Computed values

formula & space group & functional & remark & magnetic moment [μB per formula unit] \\
\hline
hexagonal scandium aluminate & P6$_3$cm & r2SCANh & - & 0.00 \\
cubic Na$_4$MgCr$_3$O$_{12}$ & Ia$\bar{3}$ & r2SCAN & - & 0.00 \\
monoclinic Cu$_3$Cl$_4$ & P2$_1$/c & r2SCAN & the magnetic order is undecided & 1.00 \\
CoFe & P21/m & PBE & - & 4.43 \\
Sb2TeSe5 & Cmcm & r2SCAN+rVV10 & - & 0.00 \\
cubic BaFeO3 & Pm-3m & PBE & - & 3.69 \\
TiV11B8C4 & Cmmm & r2SCAN & - & 0.00 \\
PrZn3Si2 & P6/mmm & PW91 & doubtful: the run may have ended in a false, metastable or unconverged electronic or spin state; another spin order may be lower & 2.62 \\